DFT results

At the PBE level, Li2ZrN2 [P-3m1] shows a total magnetic moment of 0.00 μB per formula unit. At the PBEsol level, Li2MgGeO4 [C2/m] shows a total magnetic moment of 0.00 μB per formula unit. According to TM, Mn2 S1 Se1 [I41/amd, #141] (remark: not the ground state) has a total magnetic moment of 9.70 μB per formula unit. According to PBEsol, NdAuSn [P63mc] (remark: other calculations of this phase find no net moment) has a total magnetic moment of 3.25 μB per formula unit.